Calculated properties

[PBE+U] KNa₂MnO₃ (Pnma): volume = 15.4 Å^3/atom
[r²SCAN+rVV10] hexagonal PtSb(101̄1) on top of hexagonal YCuO₂(101̄0) (remark: this method failed a lab check: work of separation): W_sep = 0.97 J m-2
[r²SCAN with HSE06 band edges] strontium nitride fluoride (Fd3̄m), Sr self-interstitial (Srᵢ) (remark: further charges may be stable): number of unpaired electrons in the +2 charge state = 0.00, number of unpaired electrons in the +1 charge state = 1
[r2SCAN] LaPdIn₂ (Cmcm): superconducting critical temperature T_c at μ* = 0.10 = 3.8 K, superconducting critical temperature T_c at μ* = 0.16 = 2.1 K
[rVV10] C₁₁H₂₀N₂O₃ (P1), under an applied pressure of 4 GPa: electron band mass = 4.59 m0
[r2SCAN] Mg₅CuZn₄ (P4/mmm): partial DOS of Cu 3d states at E_F per eV and Cu atom = 0.057, partial DOS of Zn 3d states at E_F per eV and Zn atom = 0.005
[MACE-MPA-0 (machine-learned potential)] Ca3Al3Sn2TaO14 (P321): VRH shear modulus G = 29.73 GPa, isotropic Young's modulus in the Voigt–Reuss–Hill (VRH) scheme = 80.55 GPa, C11 = 115.5 GPa, C12 = 75.95 GPa, C13 = 67.66 GPa, C33 = 195.0 GPa
[r2SCAN] BaLa₈Ir₄ (P1̄), neutral Ir vacancy (VIr) (site 1 of 2), relative to the pure elements, supercell of 26 atoms: formation energy = 2.45 eV
[HSE06] Pb₄SnSe₂Te₃ (R3̄m), biaxial ε_∥ = +1.5%, (0001) plane: volume = 32.4 Å^3/atom
[strained cells' levels (r²SCAN, without spin-orbit coupling)] AgCuCdSiTe4 (I-4): electron deformation potential = 5.3 eV
[LC-ωPBE] Bi₄TeSe₅ (Cm): computed VBM–CBM gap = 4.47 eV
[r²SCAN with HSE06 band edges] NdCuS₂ (P2₁/c), P substituting for S (PS), Wyckoff position 4e (0.41, 0.12, 0.72), at the chemical potential limit most favorable to the defect: formation energy at the VBM for charge state -1 = 2.09 eV